Computed values

tetragonal As1 Co1 Li1 (P4/nmm) was studied in r2SCAN, where its K0 equals 61 GPa.
NaB2NbO6 (R-3) was studied in MACE-MPA-0 (machine-learned potential), where its K0 equals 52 GPa.
Within MACE-MPA-0 (machine-learned potential), tetragonal Na3 O4 Rh1 (I4/mmm) is found to have a K0 of 56 GPa.
Within MACE-MPA-0 (machine-learned potential), GdScP2 (R-3m) is found to have a K0 of 87 GPa.
α-Al was studied in r2SCAN, where its K0 equals 94 GPa. Experiment gives it a bulk modulus of 75.5 GPa (99.996% purity).
Within r2SCAN, tetragonal Mg3 Rh4 Zr1 (P4/mmm) is found to have a K0 of 142 GPa.
trigonal Ag1 Nb1 O6 W1 (P-31c) was studied in r2SCAN, where its K0 equals 83 GPa.
Zn4SeS3 (R3m) was studied in r2SCAN, where its K0 equals 75 GPa.